Q: What does r²SCAN+U give for Ca4Fe6O13 (I-43m, #217)?
A: The unit-cell volume (Z = 2) is 745.7 Å³.

Task: estimate the DFT-PBEsol result for Ta2TiW5 (Pmm2, #25).
Answer: unit-cell volume (8 atoms) 131.1 Å³ and volume per atom 16.38 Å³

Q: What does rSCAN give for CaMg5As4 (P-3m1, #164)?
A: The unit-cell volume (10 atoms) is 221.4 Å³ and the volume per atom is 22.14 Å³.

Task: estimate the DFT-r2SCAN result for Cs2GeCl5I (I4mm).
Answer: unit-cell volume 599.7 Å³, number of formula units Z 2 and volume per atom 33.32 Å³

Task: estimate the PET-OMat-S (machine-learned potential) result for SrMg2Bi2 (P-3m1, #164).
Answer: unit-cell volume 164.4 Å³ and number of formula units Z 1

Task: estimate the DFT-HSE06 result for KAlP2 (P212121, #19).
Answer: unit-cell volume (16 atoms) 404.2 Å³

Task: estimate the MACE-MPA-0 (machine-learned potential) result for RbSrMg4 (F-43m, #216).
Answer: unit-cell volume (24 atoms) 805.6 Å³

Task: estimate the DFT-r2SCAN result for Ir2Zn (Cm, #8).
Answer: unit-cell volume (Z = 4) 167.8 Å³

Task: estimate the DFT-PBEsol result for Na6CO (P-6m2, #187).
Answer: unit-cell volume 142.8 Å³ and number of formula units Z 1

Task: estimate the DFT-r2SCAN result for Ge3SiO8 (Cmmm).
Answer: unit-cell volume 214.6 Å³ and number of formula units Z 2

Q: What does PET-OMat-S (machine-learned potential) give for B2 CdAu (Pm-3m)?
A: The unit-cell volume (2 atoms) is 39.00 Å³.

Task: estimate the DFT-r2SCAN result for Ba2CuO2F (R-3m, #166).
Answer: unit-cell volume (hexagonal axes) 387.1 Å³ and number of atoms in the cell 18